First-principles data

1. BaTiN2 (P4/nmm): r²SCAN magnetic moment per atom 0.00 Bohr magnetons per atom
2. TiPt6Pd (P4/mmm), -1% biaxial strain in the (001) plane: r²SCAN lowest ω_opt(Γ) (< 0 if imaginary) 85.02 cm⁻¹
3. ZnO2 (Pa-3): r²SCAN phonon cut-off frequency ν_max 882 cm⁻¹, phonon band centre 359 cm⁻¹, first-moment Debye temperature 689 K, widest gap in the phonon density of states 411 cm⁻¹, phonon zero-point energy E_ZP 66.8 meV per atom, constant-volume specific heat (Cv, 298 K) 0.592 J g⁻¹ K⁻¹
4. Ta4MoCr (P4/mmm): r²SCAN unscreened Drude plasma energy 5.93 eV, lowest bare plasma energy over all polarisations 3.58 eV, first (lowest) plasmon energy 14.70 eV, solar absorptance at zero transmittance 38 %, VLT (10 nm film) 19 %, spectral width of the hyperbolic regime 0.00 eV
5. LuAuSi (P-6m2): r²SCAN Si 3p orbital occupancy per atom 3.1, band center ε_3p − E_F of occupied Si states -4.04 eV
6. BaSr3Fe2Ti2O12 (P4/mmm): r²SCAN+U (remark: the magnetic order is undecided) magnetic moment per atom 0.40 Bohr magnetons per atom
7. Y2ScAgC (P4/mmm): r²SCAN calculated band gap E_g 0.00 eV
8. Au4In2Bi3 (C2/m): r²SCAN+rVV10 L* value 87, a* value 0.00, CIELAB yellow-blue coordinate b* 1, CIELAB chroma 2
9. tI16-B2CO, at 2.5 GPa: r²SCAN static dielectric constant ε_0 12.7
10. cubic SrTl (111) deposited on Cu3Au-type NbIr3 (111): r²SCAN+rVV10 work of interfacial separation 2.93 J/m², smallest cross-interface atomic separation 2.80 angstrom, work function of SrTl minus that of NbIr3 -1.68 eV
11. ZrPd2 (I4/mmm): r²SCAN volume-normalized absorption cross section of a small nanosphere in water (400–700 nm) 9.9 μm²/μm³, volume-normalized absorption cross section of a small nanosphere in water (700–1350 nm) 8.4 μm²/μm³
12. Y3Mg3PdGa2 (P-62m), neutral Pd vacancy, Pd-rich: r²SCAN ΔE_f without atomic relaxation 2.61 eV